1. NaHf3Zr6Al6C12Bi2 (space group R-3m): r2SCAN meta-GGA cell volume V (hexagonal axes) 1253 Å³, number of atoms in the cell 90
2. FNaO<sub>3</sub>W (space group P2<sub>1</sub>): r²SCAN+rVV10 conventional cell volume 152.0 Å³, number of formula units Z 2, volume per atom 12.67 Å³
3. Mg3Zn2O5 (space group R-3m): DFT (PBEsol) volume of the unit cell (hexagonal axes, 30 atoms) 285.0 Å³
4. S (space group Cmcm): vdW-DF3-opt1 volume of the unit cell 183.9 Å³, number of atoms in the cell 8, volume per atom 22.99 Å³
5. LiNaO<sub>2</sub>V (space group Pm): PET-OMat-S (machine-learned potential) unit-cell volume (Z = 1) 65.67 Å³
6. Ti2GaN (space group R-3m): N12 cell volume (hexagonal axes, Z = 3) 151.6 Å³
7. NbGe (space group Pnma): DFT (PBEsol) volume of the conventional unit cell 131.2 Å³, number of formula units Z 4
8. HfPbRh (space group F-43m): r2SCAN meta-GGA cell volume (12 atoms) 260.0 Å³